Computed values

[DFT (r2SCAN)] La2Pd4GaSb3 (P-4m2): absorption cross section per unit volume of a small sphere in water from 400 to 700 nm = 20 μm²/μm³, absorption cross section per unit volume of a small sphere in water from 700 to 1350 nm = 8.5 μm²/μm³